Computed values

We ran r2SCAN+rVV10 on monoclinic ClO$_2$F (chloryl fluoride) (Cc, monoclinic) and found that its magnetic moment is 0.00 μB per formula unit.

When monoclinic UKI$_6$ (C2/m, monoclinic) is calculated with r2SCAN+rVV10, the magnetic moment is 0.00 μB per formula unit.

When rhombohedral Al$_4$CaAs$_4$S (R$\bar{3}$m, rhombohedral) is calculated with r2SCAN, the magnetic moment is 0.00 μB per formula unit.

We ran r2SCAN on tetragonal Bi$_2$MnO$_4$ (P4/ncc, tetragonal) and found that its magnetic moment is 0.00 μB per formula unit.

When orthorhombic MnZrSi$_2$ (Pmn2$_1$, orthorhombic) is calculated with r2SCAN (remark: another spin order may be lower), the magnetic moment is 2.17 μB per formula unit.

We ran optB88-vdW on orthorhombic PdAuNiCr (Pmmm, orthorhombic) (remark: another spin order may be lower) and found that its magnetic moment is 3.18 μB per formula unit.

We ran r2SCAN+U+rVV10 on monoclinic LiNiO$_2$ (lithium nickelate) (C2/m, monoclinic) and found that its magnetic moment is 0.00 μB per formula unit.

We ran r2SCAN on tetragonal NiLu$_2$Sb$_2$ (P$\bar{4}$m2, tetragonal) and found that its magnetic moment is 0.00 μB per formula unit.

We ran r2SCAN+D4 on hexagonal WS$_2$ (tungsten disulphide) (P$\bar{6}$2c, hexagonal) and found that its magnetic moment is 0.00 μB per formula unit.

When Sc4CoTe (P21/m) is calculated with r2SCAN, the magnetic moment is 0.00 μB per formula unit.

When trigonal TiSrTeO$_6$ (P312, trigonal) is calculated with r2SCAN, the magnetic moment is 0.00 μB per formula unit.

When rhombohedral RhZnF$_6$ (R$\bar{3}$, rhombohedral) is calculated with r2SCAN+rVV10, the magnetic moment is 1.00 μB per formula unit.

We ran r2SCAN on hexagonal WSi$_2$P$_4$ (P6$_3$/mmc, hexagonal) and found that its magnetic moment is 0.00 μB per formula unit.

We ran r2SCAN on hexagonal Al$_3$Ga$_3$In$_4$O$_{12}$N$_2$ (P$\bar{6}$m2, hexagonal) and found that its magnetic moment is 0.00 μB per formula unit.

We ran r2SCAN+U on triclinic Li$_3$Mn$_2$P$_3$O$_{12}$ (P$\bar{1}$, triclinic) and found that its magnetic moment is 0.00 μB per formula unit.

When Ga5CoEr (#123) is calculated with PBE (remark: another spin order may be lower), the magnetic moment is 2.48 μB per formula unit.